Calculated properties

Within r2SCAN with HSE06 band edges, a native O interstitial in β-K2SO4-type Ba2SiO4 (remark: further charges may be stable) is found to have a zero-phonon line for electron capture in charge state 0 of 3.44 eV.
Within r2SCAN+rVV10 with HSE06 band edges, Cl at the S position in CsSCN (Pnma, orthorhombic) is found to have a zero-phonon line for electron capture in charge state +1 of 3.57 eV and a classical barrier height Eb for radiationless electron capture at defect charge +1 of 0.04 eV.
Within r2SCAN with HSE06 band edges, Mg at the Ga position in BaNdGaO4 (P2_12_12_1, orthorhombic) is found to have a zero-phonon line for electron capture in charge state 0 of 4.31 eV, a Franck–Condon relaxation energy on electron trapping by the 0 charge state of 1.31 eV, a mean energy of the phonons coupled to electron capture by a center of charge 0 of 49 meV, a lower limit on the Huang–Rhys factor for electron capture by a center of charge 0 of 26.4, a classical barrier height Eb for radiationless electron capture at defect charge 0 of 1.72 eV and a PL band maximum ħω_max for radiative capture of a CBM electron in charge state 0 of 3.00 eV.